According to r²SCAN, ordered Ge5Sn1.5Si0.5C (space group Cm) has a shortest distance from Si to its first shell of neighbours of 2.029 Å and a longest distance from Si to its first shell of neighbours of 2.029 Å.